DFT results

[G0W0 with spin-orbit coupling] SrCd₂As₂ (#164): computed band gap = 0.90 eV
[DFT (PBEsol)] Cu₅Sn (#155): computed band gap = 0.00 eV; vs experimental value: Cu5Sn (phase not stated): band gap 0 eV (metallic, no gap)
[optPBE-vdW] Hf₂NbAl (#63): computed band gap = 0.00 eV
[HSE06 hybrid DFT] Ba₄YSn₃O₁₂ (#229): computed band gap = 0.00 eV
[DFT-LDA] TiPtAl₂ (#11): computed band gap = 0.00 eV
[HSE06 hybrid DFT] Tl₃TbBi₂S₆ (#12) (remark: 4f levels left out): computed band gap = 1.51 eV
[r2SCAN meta-GGA] W₄BC (#13): computed band gap = 0.00 eV
[r2SCAN meta-GGA] LaNiIn2 (Cmcm): computed band gap = 0.00 eV
[HSE06 hybrid DFT] Tl₂Pd₂O₇ (#227): computed band gap = 2.55 eV
[HSE06 hybrid DFT] LaTi₀.₇₅Co₀.₂₅O₃ (#62), randomly mixed alloy: computed band gap = 1.44 eV
[r2SCAN meta-GGA] Sr₂NdCu₂GaO₇ (#46) (remark: 4f levels left out): computed band gap = 0.43 eV
[GW (G0W0@r2SCAN)] SrB₂S₄ (#148): computed band gap = 4.75 eV